Formula  Symmetry  expt.  Theory  Isotropically averaged linear thermal expansion coefficient (TEC) at 300 K [ppm/°C]  Grüneisen constant γ at 300 K  Heat capacity at constant pressure (300 K) [J/(mol K)]  Entropy at 298.15 K [J/(mol K)]
YCd  Pm-3m, no. 221  -  GGA-PBEsol  12.32  1.428  51.06  91.20
rock-salt TiN  Fm-3m  linear thermal expansion coefficient 9.5 10⁻⁶/K (sodium chloride structure), heat capacity 37.07 J/(mol K) (rock-salt, 298 K), standard entropy 30.3 J/(mol K) (from free-energy function at 298.15 K)  GGA-PBEsol  6.481  1.788  37.14  29.22
Hf4C3N  Pm-3m  -  GGA-PBEsol  5.587  1.686  153.76  160.16
Na2HF  P4/mmm, no. 123  -  GGA-PBE  36.62  1.498  83.16  93.72